r²SCAN gives PbBiOF$_3$ [P4/nmm] a cell volume of 193.8 Å³, a number of atoms in the cell of 12 and a volume per atom of 16.15 Å³. r2SCAN+D3(BJ) gives Ga5Al3Te3Se5 [P3m1] a cell volume (16 atoms) of 429.7 Å³. r²SCAN predicts that AuGa [Pnma] has a unit cell volume of 141.9 Å³, a number of formula units Z of 4 and a volume per atom of 17.74 Å³. r²SCAN gives CsPb [C2/c] a cell volume V of 1641 Å³, a number of atoms in the cell of 32 and a volume per atom of 51.28 Å³. r2SCAN+rVV10 predicts that Na$_2$SbBr$_5$ [P-1] has a volume of the conventional unit cell (Z = 2) of 493.4 Å³. GGA-PBEsol predicts that AlGa$_3$Sb$_4$ [P-43m] has a cell volume V of 230.1 Å³ and a number of formula units Z of 1. r²SCAN predicts that CsScO$_2$ [Fd-3m] has a unit-cell volume (32 atoms) of 736.6 Å³. HSE gives Pt$_8$CuAg [P4/m] a unit cell volume (Z = 1) of 150.7 Å³. Stillinger-Weber (force field) gives CdZn$_3$Se$_4$ [Pmm2] a unit cell volume of 191.4 Å³ and a number of formula units Z of 1. revPBE+D3(BJ) predicts that rock-salt aluminium arsenide [Fm-3m] has a cell volume V of 139.1 Å³ and a number of formula units Z of 4. r2SCAN+rVV10 gives Ir7Pt [Fm-3m] a unit cell volume of 454.4 Å³, a number of atoms in the cell of 32 and a volume per atom of 14.20 Å³. SevenNet-0 (machine-learned potential) predicts that FeSi-type PtAl has a volume of the conventional unit cell of 118.9 Å³, a number of formula units Z of 4 and a volume per atom of 14.86 Å³. r2SCAN+SOC predicts that BeZnTeS [Pm] has a unit-cell volume (8 atoms) of 167.7 Å³. r2SCAN+rVV10 predicts that ScSbF$_6$ [P2$_1$] has a volume of the conventional unit cell of 1226 Å³ and a number of formula units Z of 10. r²SCAN predicts that BaCuGa$_2$ [Cmcm] has a volume of the unit cell of 365.3 Å³ and a number of formula units Z of 4. MACE-MPA-0 (machine-learned potential) predicts that Ag$_2$CdSiSe$_4$ [I-4] has a conventional cell volume (Z = 2) of 426.2 Å³. MEAM (force field) gives Pt$_2$Ni$_5$ [I4/mmm] a conventional cell volume of 172.1 Å³ and a number of formula units Z of 2. r²SCAN gives NaCeMo2O8 [I-4] a cell volume (24 atoms) of 325.4 Å³. r²SCAN predicts that Rb$_2$AgBi [Cmcm] has a volume of the unit cell of 637.1 Å³ and a number of atoms in the cell of 16. GGA-PBEsol predicts that bismuth iron oxide [C2/m] (remark: not the ground state) has a conventional cell volume of 683.2 Å³ and a number of atoms in the cell of 60. MACE-MPA-0 (machine-learned potential) gives L12 trititanium aluminide a unit cell volume (4 atoms) of 66.50 Å³. GGA-PBEsol predicts that CaLa2Se4 [I-42d] has a volume of the conventional unit cell of 707.0 Å³ and a number of formula units Z of 4. r2SCAN+D3(BJ) gives InGa$_3$PAs$_3$ [Pmm2] a cell volume V of 184.9 Å³, a number of formula units Z of 1 and a volume per atom of 23.11 Å³. HSE gives Ta$_3$NbN$_4$O$_4$ [P1] a unit-cell volume of 127.1 Å³ and a number of formula units Z of 1. r2SCAN+rVV10+SOC predicts that TaMo [Amm2] has a unit cell volume (Z = 8) of 264.3 Å³. r2SCAN+rVV10 gives ScBN2 [Pmm2] a unit-cell volume of 82.30 Å³ and a number of atoms in the cell of 8. r2SCAN+rVV10 predicts that gadolinium oxynitrate [Aem2] has a unit-cell volume of 294.5 Å³ and a number of atoms in the cell of 24. r2SCAN+rVV10 predicts that Y2C2HCl [Cm] has a unit cell volume (Z = 2) of 193.9 Å³. r2SCAN+rVV10 gives LaNbF$_7$ [Pmmm] a conventional cell volume (Z = 1) of 153.8 Å³ and a volume per atom of 17.09 Å³. PET-MAD-S 1.6 (machine-learned potential) gives MgHg3Te4 [P-43m] a unit cell volume (8 atoms) of 280.8 Å³ and a volume per atom of 35.10 Å³. r²SCAN gives YCuMo$_2$O$_8$ [P-1] a unit cell volume (12 atoms) of 152.1 Å³. r²SCAN gives Li$_2$BaTe$_2$ [Pnma] a volume of the unit cell of 589.0 Å³ and a number of formula units Z of 4.